Simulation summary

CdHgSSe (space group #186)
functional: PET-OMat-S (machine-learned potential)
lowest optical phonon at the zone centre (negative if imaginary): 20.56 cm⁻¹